Simulation summary

At the DFT (r2SCAN) level, GaVO4 (C2/m) shows an incompressibility of 161 GPa.
At the DFT (r2SCAN) level, kappa-Al2O3 shows an incompressibility of 223 GPa. In the lab, Al2O3 (phase not stated) shows a bulk modulus of 263 GPa.